First-principles data

Crystal  Symmetry  Method  Result
BaGaN  P4/nmm  DFT-r2SCAN  unit cell volume (6 atoms) 132.0 Å³
Hg3BiClI2  Pm  DFT-HSE06  unit cell volume 274.6 Å³; number of atoms in the cell 7
Nb2P5  Pnma  DFT-r2SCAN  unit cell volume 448.3 Å³; number of formula units Z 4; volume per atom 16.01 Å³
Cs4Li2SiAs2Te2  P2/c  r²SCAN+rVV10  unit cell volume 767.8 Å³; number of atoms in the cell 22
ZrNb2ReS8  P3m1  rVV10  unit cell volume (12 atoms) 244.3 Å³
AlB3P4  Imm2  r²SCAN+D3(BJ)  unit cell volume 287.7 Å³; number of formula units Z 2
BaGa2GeSe6  P1  r²SCAN+rVV10  unit cell volume (10 atoms) 265.4 Å³
Cd6ZnS7  R3m  DFT-HSE06  unit cell volume (hexagonal axes) 1037 Å³; number of formula units Z 3; volume per atom 24.68 Å³
VNiGe  P21/m  DFT-r2SCAN  unit cell volume (6 atoms) 75.28 Å³; volume per atom 12.55 Å³
Sr3Al2SnO9  P-3m1  MS-B86bl  unit cell volume 181.7 Å³; number of formula units Z 1
SrYGa4  I-4m2  SevenNet-0 (machine-learned potential)  unit cell volume 280.6 Å³; number of atoms in the cell 12; volume per atom 23.38 Å³
Ag2HgSnTe4  Fmm2  PET-MAD-S 1.6 (machine-learned potential)  unit cell volume (32 atoms) 1091 Å³; volume per atom 34.10 Å³
Y6AuIn5  Cmmm  DFT-r2SCAN  unit cell volume (Z = 2) 623.8 Å³
TaTi5Pt2  P-4m2  DFT-r2SCAN  unit cell volume (8 atoms) 128.4 Å³
Li2Mn2GaTe5  Cc  DFT-r2SCAN  unit cell volume (Z = 4) 1223 Å³
CeCo2B6  Immm  DFT-PBE  unit cell volume 162.0 Å³; number of atoms in the cell 18; volume per atom 9.000 Å³
CsTaSe3  Cmc21  DFT-r2SCAN  unit cell volume 637.2 Å³; number of atoms in the cell 20
Cr2Fe3Ni4  C2/m  SevenNet-l3i5 (machine-learned potential)  unit cell volume (18 atoms) 199.2 Å³
Ca2Mg2AsSe2Cl  Imm2  DFT (LDA)  unit cell volume (Z = 2) 362.5 Å³; volume per atom 22.66 Å³
Cs2Na2LiBr5  C2/m  DFT-HSE06  unit cell volume (20 atoms) 687.9 Å³; volume per atom 34.39 Å³
FeSbTe  P21/c  rev-vdW-DF2  unit cell volume (Z = 4) 244.9 Å³
Cu4AlGa3O8  C2/m  DFT-PBEsol  unit cell volume 342.2 Å³; number of formula units Z 2
Pt8Pd  I4/mmm  PET-OMat-S (machine-learned potential)  unit cell volume (Z = 2) 280.3 Å³; volume per atom 15.57 Å³
SnSb  F-43m  PET-OMAD-S (machine-learned potential)  unit cell volume 309.5 Å³; number of formula units Z 4
InAlSiO4  Pna21  r²SCANh  unit cell volume 422.5 Å³; number of formula units Z 4; volume per atom 15.09 Å³
Sr2CO4  Pnma  r²SCAN+rVV10  unit cell volume 332.1 Å³; number of formula units Z 4
LuTbCr4  F-43m  SevenNet-0 (machine-learned potential)  unit cell volume (24 atoms) 401.7 Å³; volume per atom 16.74 Å³
YSc3Al2N6  Cm  DFT-r2SCAN  unit cell volume (Z = 2) 263.0 Å³
Rb4IBr3  Pm-3m  optB88-vdW  unit cell volume 346.2 Å³; number of formula units Z 1
LaNiAgGa  R3m  DFT-PBEsol  unit cell volume (hexagonal axes, Z = 3) 238.1 Å³
NiAu2ZrO4  Pm  r²SCAN+U  unit cell volume 1038 Å³; number of formula units Z 10
Fe3Se4  C2/m  MACE-MPA-0 (machine-learned potential)  unit cell volume 229.1 Å³; number of formula units Z 2